First-principles data

* Na3Nd2DySe6 (space group C2/m, monoclinic): r²SCAN+rVV10 shifted to the HSE06 gap n(589 nm, E ⊥ ab) 2.43, refractive index along the b axis at 589 nm 2.62, refractive index for 589 nm light polarised parallel to the a-axis 2.62
* BaRu(BO3)2 (space group R-3c): r²SCAN shifted to the HSE06 gap ordinary refractive index at 589 nm 4.98, real part of the refractive index for E ∥ c at 589 nm 1.94
* HfSnTe3 (space group Pnma, orthorhombic): r²SCAN+rVV10 shifted to the HSE06 gap refractive index for 589 nm light polarised parallel to the a-axis 4.68, refractive index along the b axis at 589 nm 3.64, real part of the refractive index for E ∥ c at 589 nm 4.65
* La2CoGeO6 (space group P21/c, monoclinic): r²SCAN+U shifted to the HSE06 gap n(589 nm, E ⊥ ab) 2.10, refractive index n at 3° from [010] (λ = 589 nm) 2.11, RI at 589 nm (vibration direction 4° from a) 2.13
* Mn2ZrF8·6H2O (space group C2/c, monoclinic): r²SCAN+U+rVV10 shifted to the HSE06 gap principal index of refraction at λ = 589 nm with vibration direction 8° from c 1.51, refractive index along the b axis at 589 nm 1.51, refractive index at 589 nm nearly parallel to a* 1.52
* Na2USnTe4 (space group P2/m, monoclinic): r²SCAN+rVV10 shifted to the HSE06 gap n(589 nm) for E ⊥ bc 2.98, refractive index along the b axis at 589 nm 3.65, real part of the refractive index for E ∥ c at 589 nm 3.56
* RaRu2O6 (space group P-31m, trigonal): r²SCAN shifted to the HSE06 gap ordinary refractive index at 589 nm 3.12, real part of the refractive index for E ∥ c at 589 nm 2.38
* Rb3Al2As3 (space group P21/m, monoclinic): r²SCAN+rVV10 shifted to the HSE06 gap refractive index at 589 nm nearly parallel to a* 2.77, principal index of refraction at λ = 589 nm with vibration direction 6° from c 3.03, refractive index along the b axis at 589 nm 3.06
* BaAg2F8 (space group I-4, tetragonal): r²SCAN shifted to the HSE06 gap ordinary refractive index at 589 nm 1.85, real part of the refractive index for E ∥ c at 589 nm 1.59
* Ge3S2Cl2 (space group C2/m, monoclinic): r²SCAN+rVV10 shifted to the HSE06 gap refractive index along the b axis at 589 nm 3.07, RI at 589 nm (vibration direction 46° from a) 3.16, principal index of refraction at λ = 589 nm with vibration direction 33° from c 3.66
* Na2Cr2TiS6 (space group C2/m, monoclinic): r²SCAN shifted to the HSE06 gap n(589 nm, E ⊥ ab) 2.66, refractive index along the b axis at 589 nm 4.23, refractive index for 589 nm light polarised parallel to the a-axis 4.84
* SrAlRuO6 (space group P312, trigonal): r²SCAN shifted to the HSE06 gap ordinary refractive index at 589 nm 1.66, real part of the refractive index for E ∥ c at 589 nm 2.79